KHf2Te6 in Amm2 was studied in r2SCAN+rVV10, where its total magnetic moment per formula unit equals 0.00 μB. LaNdTe3 in Pnma was studied in r2SCAN+rVV10 (remark: 4f moments left out), where its net moment equals 0.00 μB/formula unit.